Compound	Space group	Functional	Result
rhombohedral Mg4AgZn3	R-3m	r²SCAN	ΔE_hull 52 meV/atom; cohesive energy per atom 1.87 eV atom⁻¹; total density of states (TDOS) at EF 0.29 per eV per atom; bare Sommerfeld coefficient 5.52 mJ/(mol K²); theoretical density 4.76 g/cm^3
rhombohedral La2IrAl3	R-3m	r²SCAN	ΔE_hull 68 meV/atom; cohesive energy per atom 4.96 eV atom⁻¹; total density of states (TDOS) at EF 0.37 per eV per atom; bare Sommerfeld coefficient 5.16 mJ/(mol K²); theoretical density 7.36 g/cm^3; DFT+SOC formation energy -0.665 eV atom⁻¹
orthorhombic Ru5CuGa6	Immm	r²SCAN	ΔE_hull 0.0 meV/atom; cohesive energy per atom 4.71 eV atom⁻¹; total density of states (TDOS) at EF 0.34 per eV per atom; bare Sommerfeld coefficient 9.7 mJ/(mol K²); theoretical density 10.17 g/cm^3
rhombohedral ZnScTe	R-3m	r2SCAN+rVV10	ΔE_hull 116 meV/atom; cohesive energy per atom 3.66 eV atom⁻¹; total density of states (TDOS) at EF 0.25 per eV per atom; bare Sommerfeld coefficient 1.80 mJ/(mol K²); theoretical density 5.16 g/cm^3; DFT+SOC formation energy -0.860 eV atom⁻¹
orthorhombic RbPdPu2S4	Cmcm	r²SCAN	ΔE_hull 26 meV/atom; cohesive energy per atom 4.60 eV atom⁻¹; total density of states (TDOS) at EF 0.57 per eV per atom; bare Sommerfeld coefficient 10.80 mJ/(mol K²); theoretical density 6.81 g/cm^3; DFT+SOC formation energy -1.690 eV atom⁻¹
U6Co12Ge4C	Im-3m	r²SCAN	ΔE_hull 0.0 meV/atom; cohesive energy per atom 5.17 eV atom⁻¹; total density of states (TDOS) at EF 1.06 per eV per atom; bare Sommerfeld coefficient 57.3 mJ/(mol K²); theoretical density 12.22 g/cm^3; DFT+SOC formation energy -0.318 eV atom⁻¹
cubic Pu3Sb	Pm-3m	r2SCAN+rVV10	ΔE_hull 0.0 meV/atom; cohesive energy per atom 4.13 eV atom⁻¹; total density of states (TDOS) at EF 3.00 per eV per atom; bare Sommerfeld coefficient 28.24 mJ/(mol K²); theoretical density 13.4 g/cm^3; DFT+SOC formation energy -0.587 eV atom⁻¹
ScNi3P2	C2/m	r²SCAN	ΔE_hull 0.0 meV/atom; cohesive energy per atom 5.08 eV atom⁻¹; total density of states (TDOS) at EF 0.49 per eV per atom; bare Sommerfeld coefficient 6.96 mJ/(mol K²); theoretical density 6.27 g/cm^3
hexagonal Y3Mg3Ag2Al	P-62m	r²SCAN	ΔE_hull 50 meV/atom; cohesive energy per atom 3.26 eV atom⁻¹; total density of states (TDOS) at EF 0.65 per eV per atom; bare Sommerfeld coefficient 13.86 mJ/(mol K²); theoretical density 4.54 g/cm^3
Mg6Co2In	Immm	r²SCAN	ΔE_hull 96 meV/atom; cohesive energy per atom 2.41 eV atom⁻¹; total density of states (TDOS) at EF 0.39 per eV per atom; bare Sommerfeld coefficient 8.28 mJ/(mol K²); theoretical density 3.65 g/cm^3
Sc10C3Sb4	I4/mmm	r²SCAN	ΔE_hull 0.0 meV/atom; cohesive energy per atom 5.25 eV atom⁻¹; total density of states (TDOS) at EF 0.71 per eV per atom; bare Sommerfeld coefficient 28.6 mJ/(mol K²); theoretical density 4.89 g/cm^3; DFT+SOC formation energy -0.935 eV atom⁻¹
tetragonal NiPtAu	I4mm	r²SCAN	ΔE_hull 87 meV/atom; cohesive energy per atom 4.59 eV atom⁻¹; total density of states (TDOS) at EF 0.77 per eV per atom; bare Sommerfeld coefficient 5.43 mJ/(mol K²); theoretical density 17.13 g/cm^3; DFT+SOC formation energy -0.003 eV atom⁻¹
MnRhPdGa	I-4m2	r²SCAN	ΔE_hull 7 meV/atom; cohesive energy per atom 4.55 eV atom⁻¹; total density of states (TDOS) at EF 0.15 per eV per atom; bare Sommerfeld coefficient 1.36 mJ/(mol K²); theoretical density 9.85 g/cm^3
monoclinic Ti2Pt4Zn3	C2/m	r²SCAN	ΔE_hull 36 meV/atom; cohesive energy per atom 4.84 eV atom⁻¹; total density of states (TDOS) at EF 0.39 per eV per atom; bare Sommerfeld coefficient 8.28 mJ/(mol K²); theoretical density 13.48 g/cm^3; DFT+SOC formation energy -0.770 eV atom⁻¹
cubic MnGaCr4S8	F-43m	r²SCAN	ΔE_hull 13 meV/atom; cohesive energy per atom 4.14 eV atom⁻¹; total density of states (TDOS) at EF 0.34 per eV per atom; bare Sommerfeld coefficient 11.2 mJ/(mol K²); theoretical density 3.84 g/cm^3
rhombohedral Sc3MgPd4	R-3m	r²SCAN	ΔE_hull 0.0 meV/atom; cohesive energy per atom 4.65 eV atom⁻¹; total density of states (TDOS) at EF 0.58 per eV per atom; bare Sommerfeld coefficient 10.88 mJ/(mol K²); theoretical density 6.98 g/cm^3